tetragonal LaLiOS in No. 129; r2SCAN; hole effective mass in the ab plane 1.4 mₑ; m_h* along c 1.7 mₑ
orthorhombic Hg2AsBr in No. 51; r2SCAN+rVV10; effective mass of holes in the b direction 0.18 mₑ; m_h* along c 2.8 mₑ; effective hole mass parallel to a 3.1 mₑ